Computed values

crystal & space group & case & method & remark & result \\
\hline
cesium rubidium copper phosphide (Cs3RbCu2P2) & No. 6 & -2.4% biaxial strain in the (100) plane & DFT-r2SCAN & doubtful & average high-frequency dielectric constant 6.150; static refractive index n(0) averaged over directions 2.480 \\
zirconium nickel antimonide (ZrNiSb) & No. 63 & - & PBEsol+DMFT & - & highest long-lived on-site d-electron moment in the paramagnetic (PM) phase 0.049 μB; highest instantaneous on-site magnetic moment of the d electrons 1.038 μB; effective mass enhancement 1.089 \\
karrooite (MgTi2O5) & - & titanium monovacancy & r²SCAN with HSE06 band edges & further charges may be stable & trap level E_t − E_v (+1/+2) 0.58 eV; trap depth E_c − E_t (+1/+2) 3.90 eV; trap level E_t − E_v (0/+1) 1.21 eV; donor ionization energy (0/+1) 3.27 eV; acceptor ionization energy (-1/0) 1.59 eV; trap depth E_c − E_t (-1/0) 2.89 eV \\
cesium vanadium selenide (Cs4V2Se7) & No. 12 & - & r²SCAN+rVV10 & - & hole effective mass at 20° from the normal to the ab plane 0.29 m_0; b-axis hole effective mass 0.72 m_0; m_h at 20° to [100] 11 m_0 \\
copper gold antimonide (CuAuSb2) & No. 38 & - & DFT-r2SCAN & - & formation energy from the elements 0.0 eV atom⁻¹ \\
Ti3TaAl2C2 & P3m1 & Hf substituting for Ti (site 2 of 3), 1 in 12 & SOGGA & - & average DOS within approximately ±0.4 eV of the Fermi level 0.381 states/eV per atom \\
KEuPd4 & F-43m & - & DFT-r2SCAN & - & net spin moment 1.1 Bohr magnetons per atom \\
CrPaF6 & I4/mmm & - & r²SCAN+U & - & density of states effective mass for electrons 8.0 m_0; CB effective density of states at 300 K 5.7e+20 cm^-3; ΔE to next CB (same spin) 0.48 eV; energy of the opposite-spin conduction band minimum above the CBM 0.69 eV; density-of-states mass m_d* for holes 32 m_0; N_v at 300 K 4.5e+21 cm^-3 \\
B1 Be2 H3 O5 & No. 1 & atomically thin sheet, 1 layer & rVV10 & doubtful & surface EA 1.2 eV \\
S1 Sb2 Se2 & No. 62 & - & HSE06+D3 & - & atomic volume 25 Å³ per atom \\
RhCu5Au6 & Immm & - & DFT-r2SCAN & - & unscreened Drude plasma energy 5.67 eV; lowest bare plasma energy over all polarisations 5.46 eV; negative of the ratio of the real to the imaginary part of the permittivity at 633 nm 0.77; solar-weighted absorptance of an optically thick sample 29 %; visible light transmission (VLT) through a 10 nm film 29 %; hyperbolic window width 0.00 eV \\
Nb2 Ni1 Se4 Te2 & No. 12 & - & r²SCAN+rVV10 & - & electronic density of states at the Fermi level N(E_F) 0.25 per eV per atom \\